| compound | symmetry | case | theory | result |
|---|---|---|---|---|
| Mn$_3$FeCo$_2$Ni$_6$ | Pmm2 | biaxially strained by +1% in the (001) plane | GGA-PBEsol | maximum first-shell bond length around cobalt 2.509 Å; lattice strain perpendicular to the (001) planes -0.468 % |
| Sc$_2$TaCo | Imm2 | biaxially strained by +1% in the (010) plane | r²SCAN | maximum first-shell bond length around cobalt 2.867 Å; lattice strain perpendicular to the (010) planes -0.487 % |